{"compound": "CaLa8Ru4", "space_group": "C2/m, no. 12", "system": "Mössbauer signal from 99Ru nuclei", "method": "r2SCAN meta-GGA", "mean isomer shift against Ru metal [mm/s]": 0.26}
{"compound": "Zr3MnRu4", "space_group": "P4/mmm", "system": "99Ru Mössbauer spectrum", "method": "r2SCAN meta-GGA", "mean isomer shift against Ru metal [mm/s]": -0.11}